Simulation summary

crystal; space group; functional; result
SnZn4Te2Se3; Cm, monoclinic; PBEsol; "volume of the conventional unit cell 523.2 Å³; number of formula units Z 2"
BaIrPdAs2; I4/mmm; r2SCAN; "volume of the conventional unit cell 439.0 Å³; number of atoms in the cell 20"
BaCa3O4; P63/mmc; rigid-ion Morse (force field); volume of the conventional unit cell (16 atoms) 251.0 Å³
SrPtSn2Si; I4mm, tetragonal; HSE06; "volume of the conventional unit cell (Z = 2) 232.5 Å³; volume per atom 23.25 Å³"
HgTeO2F2; Cmcm; r2SCAN; "volume of the conventional unit cell (24 atoms) 393.8 Å³; volume per atom 16.41 Å³"
PdSb2S4; P21/c, monoclinic; r²SCAN+rVV10; volume of the conventional unit cell (14 atoms) 324.8 Å³
TiV5Al2C4; P3m1, trigonal; PET-OMAD-S (machine-learned potential); "volume of the conventional unit cell (12 atoms) 132.2 Å³; volume per atom 11.01 Å³"
Si2SnGe; Fmm2; HSE12s; volume of the conventional unit cell (16 atoms) 405.4 Å³
Ba6BiTe2I3; C2/m, monoclinic; r²SCAN+rVV10; "volume of the conventional unit cell (Z = 2) 1040 Å³; volume per atom 43.33 Å³"
Sr2As; I4/mmm, tetragonal; BLYP; "volume of the conventional unit cell 419.8 Å³; number of formula units Z 4"
MgCu2Si2; I4/mmm, tetragonal; PBEsol; "volume of the conventional unit cell 147.6 Å³; number of atoms in the cell 10"
Zr2Nb2C3; C2/m, monoclinic; r2SCAN; volume of the conventional unit cell (14 atoms) 193.2 Å³
Ni2Pt9Ag; P4/mmm, tetragonal; r2SCAN; volume of the conventional unit cell (12 atoms) 176.8 Å³
Ge7Se; P2/m, monoclinic; HSE06; "volume of the conventional unit cell 784.0 Å³; number of atoms in the cell 32; volume per atom 24.50 Å³"
SrAg2SnSe4; Ama2; HSEsol; volume of the conventional unit cell (Z = 4) 857.3 Å³
TiTaNbAl5; P4/mmm; r2SCAN; "volume of the conventional unit cell 128.9 Å³; number of atoms in the cell 8"
Zn7BeTi8N16; P1; r²SCANh; "volume of the conventional unit cell 371.8 Å³; number of formula units Z 1"
Cs2PbO3; Cmcm, orthorhombic; r2SCAN; volume of the conventional unit cell (Z = 4) 543.4 Å³
RhSbTeO6; P21, monoclinic; r²SCAN+rVV10; "volume of the conventional unit cell 864.7 Å³; number of atoms in the cell 72"
Ca2Na2SeTeF2; P4mm, tetragonal; PBEsol; "volume of the conventional unit cell 164.2 Å³; number of formula units Z 1; volume per atom 20.52 Å³"
Cs3RbCa2H8; Amm2; r2SCAN; volume of the conventional unit cell (28 atoms) 641.7 Å³
orthorhombic Bi2Se3; Pnma; r²SCAN+D4; "volume of the conventional unit cell 575.2 Å³; number of formula units Z 4; volume per atom 28.76 Å³"
InNbO4; P2/c; r²SCAN+SOC; volume of the conventional unit cell (Z = 2) 145.1 Å³
Ag2Al; P-62m, hexagonal; r²SCAN-L; "volume of the conventional unit cell (Z = 3) 150.4 Å³; volume per atom 16.71 Å³"